B2 CoFe was studied in r2SCAN meta-GGA, where its highest lattice vibrational frequency equals 315 cm⁻¹, its phonon band center equals 234 cm⁻¹, its Debye temperature Θ_D based on the mean phonon frequency ⟨ω⟩ equals 449 K, its maximum phonon gap width Δω_max equals 0 cm⁻¹, its zero-point energy (ZPE) equals 43.5 meV per atom and its constant-volume specific heat capacity at 298 K equals 0.390 J/g·K.
rhombohedral Cu3SeTaTe3 (R3m) was studied in r2SCAN+rVV10, where its highest lattice vibrational frequency equals 272 cm⁻¹, its frequency of the highest longitudinal optical (LO) mode at the Γ point equals 272 cm⁻¹, its phonon band center equals 137 cm⁻¹, its Debye temperature Θ_D based on the mean phonon frequency ⟨ω⟩ equals 263 K, its maximum phonon gap width Δω_max equals 37 cm⁻¹ and its zero-point energy (ZPE) equals 25.5 meV per atom.
NbRhGe (F-43m) was studied in r2SCAN meta-GGA, where its highest lattice vibrational frequency equals 290 cm⁻¹, its frequency of the highest longitudinal optical (LO) mode at the Γ point equals 290 cm⁻¹, its phonon band center equals 192 cm⁻¹, its Debye temperature Θ_D based on the mean phonon frequency ⟨ω⟩ equals 369 K, its maximum phonon gap width Δω_max equals 0 cm⁻¹ and its zero-point energy (ZPE) equals 35.8 meV per atom.
monoclinic Gd2O15W4 (P2_1/c) was studied in r2SCAN meta-GGA, where its highest lattice vibrational frequency equals 1011 cm⁻¹, its frequency of the highest longitudinal optical (LO) mode at the Γ point equals 1011 cm⁻¹, its phonon band center equals 375 cm⁻¹, its Debye temperature Θ_D based on the mean phonon frequency ⟨ω⟩ equals 719 K, its maximum phonon gap width Δω_max equals 344 cm⁻¹ and its zero-point energy (ZPE) equals 69.7 meV per atom.
tetragonal AlCu2GaTe4 (I-4) was studied in r2SCAN+rVV10, where its highest lattice vibrational frequency equals 320 cm⁻¹, its frequency of the highest longitudinal optical (LO) mode at the Γ point equals 318 cm⁻¹, its phonon band center equals 147 cm⁻¹, its Debye temperature Θ_D based on the mean phonon frequency ⟨ω⟩ equals 282 K, its maximum phonon gap width Δω_max equals 86 cm⁻¹ and its zero-point energy (ZPE) equals 27.4 meV per atom.
Cd2ZrF8·6H2O (C2/c) was studied in r2SCAN+rVV10, where its highest lattice vibrational frequency equals 3486 cm⁻¹, its frequency of the highest longitudinal optical (LO) mode at the Γ point equals 3486 cm⁻¹, its phonon band center equals 886 cm⁻¹, its Debye temperature Θ_D based on the mean phonon frequency ⟨ω⟩ equals 1699 K, its maximum phonon gap width Δω_max equals 1587 cm⁻¹ and its zero-point energy (ZPE) equals 164.7 meV per atom.
Within r2SCAN meta-GGA, hexagonal Al3NZr5 (P6_3/mcm) is found to have a highest lattice vibrational frequency of 570 cm⁻¹, a phonon band center of 222 cm⁻¹, a Debye temperature Θ_D based on the mean phonon frequency ⟨ω⟩ of 426 K, a maximum phonon gap width Δω_max of 26 cm⁻¹, a zero-point energy (ZPE) of 41.3 meV per atom and a constant-volume specific heat capacity at 298 K of 0.365 J/g·K.
monoclinic Ca2MgMoO6 (P2_1/c) was studied in r2SCAN meta-GGA, where its highest lattice vibrational frequency equals 802 cm⁻¹, its phonon band center equals 358 cm⁻¹, its Debye temperature Θ_D based on the mean phonon frequency ⟨ω⟩ equals 687 K, its maximum phonon gap width Δω_max equals 49 cm⁻¹, its zero-point energy (ZPE) equals 66.6 meV per atom and its constant-volume specific heat capacity at 298 K equals 0.646 J/g·K.
Within r2SCAN+rVV10, rhombohedral As2K4Zn (R-3m) is found to have a highest lattice vibrational frequency of 346 cm⁻¹, a frequency of the highest longitudinal optical (LO) mode at the Γ point of 346 cm⁻¹, a phonon band center of 111 cm⁻¹, a Debye temperature Θ_D based on the mean phonon frequency ⟨ω⟩ of 214 K, a maximum phonon gap width Δω_max of 109 cm⁻¹ and a zero-point energy (ZPE) of 20.7 meV per atom.
cubic Mg3P2 was studied in r2SCAN meta-GGA, where its highest lattice vibrational frequency equals 411 cm⁻¹, its frequency of the highest longitudinal optical (LO) mode at the Γ point equals 411 cm⁻¹, its phonon band center equals 245 cm⁻¹, its Debye temperature Θ_D based on the mean phonon frequency ⟨ω⟩ equals 469 K, its maximum phonon gap width Δω_max equals 0 cm⁻¹ and its zero-point energy (ZPE) equals 45.5 meV per atom.
Within r2SCAN meta-GGA, RbSnIO6 (P6322) is found to have a highest lattice vibrational frequency of 710 cm⁻¹, a frequency of the highest longitudinal optical (LO) mode at the Γ point of 709 cm⁻¹, a phonon band center of 370 cm⁻¹, a Debye temperature Θ_D based on the mean phonon frequency ⟨ω⟩ of 709 K, a maximum phonon gap width Δω_max of 83 cm⁻¹ and a zero-point energy (ZPE) of 68.7 meV per atom.
rhombohedral Mg4Se3Te (R3m) was studied in r2SCAN+rVV10, where its highest lattice vibrational frequency equals 339 cm⁻¹, its frequency of the highest longitudinal optical (LO) mode at the Γ point equals 339 cm⁻¹, its phonon band center equals 184 cm⁻¹, its Debye temperature Θ_D based on the mean phonon frequency ⟨ω⟩ equals 352 K, its maximum phonon gap width Δω_max equals 81 cm⁻¹ and its zero-point energy (ZPE) equals 34.2 meV per atom.